{"formula": "LiGaAs2O7", "sg": "C2, #5", "xc": "DFT-r2SCAN", "volumetric mass density [g/cm^3]": 4.52, "measured": "LiGaAs2O7 (monoclinic): density 4.543 g/cm³ (X-ray density from lattice parameters)"}
{"formula": "Ba4MnP4", "sg": "P4_2/nmc, #137", "xc": "r²SCAN+rVV10", "B_0 [GPa]": 42}
{"formula": "MnPtZn4", "sg": "Cmmm, #65", "xc": "DFT-r2SCAN", "PDOS(E_F) of manganese 3d orbitals per eV per atom of Mn": 0.32, "PDOS(E_F) of platinum 5d orbitals per eV per atom of Pt": 0.18, "PDOS(E_F) of zinc 3d orbitals per eV per atom of Zn": 0.008}
{"formula": "Rb2P3", "sg": "Fmmm", "xc": "r²SCAN+rVV10 and r²SCAN", "electron–LO-phonon coupling constant α_e": 1.87, "stabilisation energy of the electron polaron [meV]": 34, "e⁻ polaron eff. mass [mₑ]": 0.87, "Fröhlich electron-phonon coupling parameter for holes": 2.07, "binding energy E_pol of a hole polaron [meV]": 37, "effective mass of the hole polaron [mₑ]": 1.2}
{"formula": "Sr2Mg3Pd4", "sg": "Cmce, #64", "xc": "DFT-r2SCAN", "plasma energy [eV]": 3.08, "r.m.s. Fermi speed [×10⁵ m/s]": 4.87, "product of resistivity and mean free path [×10⁻¹⁶ Ω m²]": 27.3, "plasma frequency along the direction where it is lowest [eV]": 2.89, "maximum plasma frequency [eV]": 3.28, "resistivity scaling figure of merit ρλ for the best axis [×10⁻¹⁶ Ω m²]": 25.1}
{"formula": "ordered Hf1.5Ti1.5MoGa2", "sg": "C2/m, #12", "xc": "optB88-vdW", "DOS within ~0.4 eV of E_F [states/eV per atom]": 0.544}
{"formula": "AgCuSe2", "sg": "P21/c", "xc": "MACE-MPA-0 (machine-learned potential)", "G_VRH [GPa]": 12.52, "Hill-averaged Young's modulus [GPa]": 33.56, "isotropic Poisson ratio (VRH)": 0.341, "polycrystalline longitudinal sound velocity [km s⁻¹]": 2.839, "transverse wave speed c_T in a polycrystalline solid [km s⁻¹]": 1.396, "Debye temperature from elastic wave velocities [K]": 168.4}
{"formula": "WMoN", "sg": "P4/nmm, #129", "xc": "DFT-PBEsol", "lowest optical phonon frequency at Γ (imaginary shown as negative) [1/cm]": 104.7}